DFT results

[r2SCAN+D4] ScGeTe₃ (R-3) (remark: or more): heaviest principal electron mass = 50 m₀